Simulation summary

monoclinic Pb3GeO5(101) surface (P21, #4) / r2SCAN / surface ionization energy 5.52 eV
monoclinic Sr3Pt2O6(111) surface (C2/c, #15), top layer Sr, then Sr and 2 O, from the bulk band edges / HSE06 / surface ionization energy 3.72 eV
monoclinic C11H16NO5P(001) surface (P21, #4), top layer H, then H and 2 C, from the bulk band edges / r²SCAN+rVV10 / surface ionization energy 6.03 eV
rhombohedral GaGeSe(0001) surface (R-3m, #166) / r2SCAN / surface ionization energy 5.18 eV